Computed values

Calculations on C15 TaCo2 with r²SCAN+rVV10 yield a local spin moment on Co of 1.50 Bohr magnetons.